ordered Ge0.7Sn0.3 (Imm2) by PET-OMat-S (machine-learned potential) → volume of the unit cell 549.5 Å³, number of atoms in the cell 20
Ti2InN (P63/mmc) by DFT (r2SCAN) → cell volume V 114.5 Å³, number of formula units Z 2
zinc-blende mercury selenide by DFT (PBEsol) → cell volume 232.1 Å³, number of atoms in the cell 8, volume per atom 29.02 Å³
CoTaP (Pnma) by DFT (r2SCAN) → unit-cell volume 150.2 Å³, number of atoms in the cell 12, volume per atom 12.52 Å³